First-principles data

crystal & symmetry & case & functional & result \\
\hline
NiCu3 & Pmmm & - & r²SCAN & Ni 3d PDOS at E_F (states/eV/Ni atom) 0.85; Cu 3d PDOS at E_F (states/eV/Cu atom) 0.14 \\
monoclinic ordered Cd₀.₅Zn₀.₅O & #4 & - & r²SCAN & shortest Zn–O distance 1.94 Å; shortest Cd–O distance 2.27 Å \\
monoclinic B₄TeO₈ & #15 & - & r²SCAN & electron occupation of the 2p subshell per boron atom 1.1; occupied B 2p band centre relative to the VBM -6.02 eV; electron occupation of the 5s subshell per tellurium atom 1.6; occupied Te 5s band centre relative to the VBM -8.48 eV; electron occupation of the 5p subshell per tellurium atom 1.9; occupied Te 5p band centre relative to the VBM -4.41 eV \\
hexagonal Al₄SiC₄ & - & +0.75% uniaxial strain along [11-20] & PBEsol & lowest zone-center optical phonon frequency (negative if imaginary) 80.45 cm-1; direction-averaged optical dielectric constant 7.961; long-wavelength index of refraction (isotropic average) 2.821 \\
Cu2InGaS4 & I-4 & - & r²SCAN & average static dielectric constant 10.6; mean polar phonon frequency 37 meV; mean phonon energy 25 meV \\
rhombohedral Li₂MnI₆ (lithium manganese iodide) & #148 & - & r²SCAN+rVV10 & energy barrier for interlayer sliding 1.52 meV/Å^2; sliding energy barrier (higher value if there are two interlayer gaps) 1.52 meV/Å^2 \\
monoclinic Rb(NH₃)₂Br & #15 & - & r²SCAN+rVV10 & CBM effective mass 0.41 mₑ \\
MgBr₂ (0001) [P3̄m1]/ZnCN₂ (110) [I4̄2d] heterostructure & - & - & r²SCAN+rVV10 with HSE06 band edges & valence band discontinuity ΔE_v (positive if higher in the film) -0.766 eV; conduction band discontinuity ΔE_c (positive if higher in the film) -0.227 eV \\